| crystal | space group | functional | valence spin splitting [meV] | valence spin splitting coefficient α [eV Å] | conduction spin splitting [meV] | conduction spin splitting coefficient α [eV Å] |
|---|---|---|---|---|---|---|
| CsZnPO4 | P21/c | r2SCAN with spin–orbit coupling | 0.00 | 0.00 | 0.00 | 0.00 |
| CdGaCl₅ | C2/c | r2SCAN with spin–orbit coupling | 0.00 | 0.00 | 0.00 | 0.00 |
| ordered Rb₀.₅Na₀.₅ZnF₃ | P4/mmm | r2SCAN with spin–orbit coupling | 0.00 | 0.00 | 0.00 | 0.00 |
| IrHCl₄ | C2/c | r2SCAN with spin–orbit coupling | 0.00 | 0.00 | 0.00 | 0.00 |